DFT results

r²SCAN predicts that Ba2ZnSi3 (Fmmm) has a L* (CIELAB colour) of 67, a CIELAB a* of -5, a CIELAB yellow-blue coordinate b* of -2 and a chroma C* of 5.